DFT results

With GGA-PBEsol, we obtain for UAuCu₄ (space group F4̄3m) (remark: not the ground state) a volume of the unit cell of 346.0 Å³ and a number of formula units Z of 4.
With r2SCAN meta-GGA, we obtain for HfZrTiSiSe₈ (space group I4̄) a unit-cell volume (Z = 2) of 542.3 Å³.
Calculations on CaHf₅Pd (space group C2/m) with r2SCAN meta-GGA yield a unit-cell volume of 3219 Å³ and a number of atoms in the cell of 140.
Calculations on TiNb (space group I4₁/amd) with MACE-MPA-0 (machine-learned potential) yield a cell volume of 280.9 Å³ and a number of formula units Z of 8.
Calculations on InAlO₃ (space group R3c) with PW91 yield a unit cell volume (hexagonal axes, 30 atoms) of 316.7 Å³.
With r2SCAN meta-GGA, we obtain for Mg₂Ir₅B₂As (space group P4/mbm) a cell volume V of 261.4 Å³, a number of formula units Z of 2 and a volume per atom of 13.07 Å³.
With PET-OMAD-S (machine-learned potential), we obtain for Cd2I3Cl3 (space group C2) a cell volume V of 661.0 Å³ and a number of formula units Z of 2.
Calculations on WMo₅ (space group Cmmm) with HSE06 hybrid DFT yield a unit cell volume (12 atoms) of 185.8 Å³.